First-principles data

DFT (r2SCAN) run on K11 O16 P4 Rb3 Se3 [P1, triclinic] finished: net magnetic moment = 0.00 μB/atom